Simulation summary

## PdSc3Te2Zr3 in P-62m
DFT-r2SCAN results
theoretical band gap: 0.00 eV

## NTi3V in Pm-3m
DFT-r2SCAN results
theoretical band gap: 0.00 eV

## C18H36B20Cu2 in P-1
DFT-HSE06 results
theoretical band gap: 4.33 eV

## SrAlF6 in Fm-3m, +1.2% biaxial strain in the (001) plane
DFT-HSE06 results
theoretical band gap: 0.00 eV